Simulation summary

1. HfTiS$_6$ [#2]: r2SCAN+rVV10 magnetic moment 0.00 μB/atom
2. P4/mmm NbRu(110) on I41/a SrAu2O4(112): r2SCAN+rVV10 shortest distance across 1.87 Å, interface dipole -1.35 eV
3. YMoB$_4$ [#55]: DFT-r2SCAN shear modulus 200 GPa, Young's modulus 460 GPa
4. LaYIrO$_5$ [#59]: DFT-r2SCAN computed band gap 0.00 eV
5. Mg$_2$PtAg [#123]: DFT (LDA) volume 15.9 Å³/atom
6. GeB$_4$O$_7$ [#31]: r2SCAN shifted to the HSE06 gap refractive index at long wavelengths 1.85, electronic permittivity 3.41, refractive index at 589 nm 1.87, birefringence at long wavelengths 0.039, birefringence at 589 nm 0.044, Abbe number 50
7. RaEu$_2$NiO$_5$ [#71]: r2SCAN+U (remark: One compound that might be among its lowest competing phases, Ra3Eu4O9 (structure by analogy, space group R3, with 16 atoms in its primitive cell), went uncalculated, so the energy above the hull may be too low) energy above hull 0.0 meV/atom
8. BaTi2F10 [C2/c], Nb on Ti's site: r2SCAN with HSE06 band edges (remark: further charges may be stable) unpaired electrons (charge +1) 0.00, unpaired electrons (charge 0) 1
9. Ag$_3$P$_2$O$_7$ [#74]: DFT-r2SCAN field gradient Vzz (P) 5.39 ×10²¹ V/m², field gradient's asymmetry (P) 0.32
10. HfTiC$_2$ [#166]: DFT-r2SCAN elastic constant (C11) 501 GPa, elastic constant (C12) 123 GPa, elastic constant (C13) 127 GPa, elastic constant (C33) 494 GPa, elastic constant (C44) 191 GPa, elastic constant (C14) 3.0 GPa
11. CrMnRhGa [#216]: DFT-r2SCAN wavelength (dip in reflectance) 460 nm, reflectance (dip in reflectance) 39 %
12. Al$_4$PAs$_3$ [#25], -4.5% uniaxial strain along [001]: GFN1-xTB (tight binding) energy relative to the unstrained cell 6.574 meV/atom, uniaxial stress, positive in tension -1.989 GPa
13. Cu$_2$MnGeS$_4$ [#121]: DFT-PBEsol volume 18.5 Å³/atom
14. MnScIrO6 [P-31c]: r2SCAN+U resistivity times mean free path along worst axis 46.4 ×10⁻¹⁶ Ω m², spin polarisation of current 100 %
15. Al$_2$Se$_2$S [#44]: r2SCAN and r2SCAN+rVV10 largest Pockels coefficient 2.40 pm/V, largest n3r 27.6 pm/V, largest n3r over the permittivity along the field 3.04 pm/V
16. YScZr [P3m1]: SevenNet-l3i5 (machine-learned potential) bulk modulus 64 GPa
17. FeSnF$_6$ [#2]: r2SCAN+U electrons per atom (filled shells, Fe 3d) 6.1, band centre from the valence band top (filled shells, Fe 3d) -3.30 eV, electrons per atom (filled shells, Sn 5s) 0.5, band centre from the valence band top (filled shells, Sn 5s) -9.34 eV, electrons per atom (filled shells, Sn 5p) 0.6, band centre from the valence band top (filled shells, Sn 5p) -6.85 eV
18. Y$_3$Sc$_4$Pt$_4$ [#71]: DFT-r2SCAN (remark: metallic, and in good metals electrons carry most of the heat) bulk over shear modulus 4.75, longitudinal sound speed 3.89 km/s, transverse sound speed 1.58 km/s, mean sound speed 1.79 km/s, Debye temperature 190 K, minimum lattice thermal conductivity 0.50 W/(m K)
19. C7H7Cl2CuNO [P-1]: DFT-HSE06 sizes of the largest moments within atomic spheres (Cu) 0.70 μB
20. Pt$_2$Al$_3$ [#194]: DFT-r2SCAN volume 17.0 Å³/atom
21. Li$_2$MnS$_2$ [#72]: DFT-r2SCAN distance to the next valence band of its spin 0.55 eV
22. Ba$_2$CuO$_2$Br [#166], at 300 K: r2SCAN+rVV10 lattice thermal conductivity 4.6 W/(m K), isotopically pure lattice thermal conductivity 4.7 W/(m K), lattice thermal conductivity in 100 nm grains 3.4 W/(m K), lattice thermal diffusivity 3.2 mm²/s, isochoric heat capacity 1.45 MJ/(m³ K), heat capacity weighted anharmonic linewidth percent of frequency 1.9
23. TlYIn2I6 [R3]: r2SCAN+rVV10 electrons per atom (filled shells, Tl 6s) 2.0, band centre from the valence band top (filled shells, Tl 6s) -4.43 eV, electrons per atom (filled shells, Tl 6p) 0.9, electrons per atom (filled shells, Y 4d) 1.8, electrons per atom (filled shells, In 5s) 2.0, band centre from the valence band top (filled shells, In 5s) -2.67 eV
24. Ru$_2$VGe [#225]: HSE06+D3 spin moment of V 1.06 μB